First-principles data

## C3 Pb1 Ti4 in R-3m, No. 166
r2SCAN results
unit cell volume (hexagonal axes): 308.7 Å³
number of formula units Z: 3

## WGeO4 in R-3m
r2SCAN results
unit cell volume (hexagonal axes, 36 atoms): 996.4 Å³
volume per atom: 27.68 Å³